- Cd2SnSiAs4 (space group I-4): r2SCAN+rVV10 me* in the ab plane 0.055 m₀, effective electron mass in the c direction 0.055 m₀
- C16H10BrF3N2O (space group P-1): r2SCAN+rVV10 electron effective mass me* (2° off the b-axis) 6.9 m₀, effective mass mn* for electrons 12° away from the a axis 43 m₀
- MnMo2O8 (space group P-1): r2SCAN+U+rVV10 electron effective mass along an axis tilted 2 degrees from [1−10] 1.4 m₀, [110]-direction electron mass 5.0 m₀
- C-type AlP3O9: r2SCAN meta-GGA effective electron mass in the b direction 0.52 m₀, electron effective mass along a 0.53 m₀, electron effective mass perpendicular to the ab plane 0.54 m₀